At the r²SCAN level, Cd5SSe4 in R3m shows a ΔHf of -0.8 eV per atom.